rVV10 gives K2ThI6 in P-31m a conventional cell volume (Z = 1) of 422.6 Å³.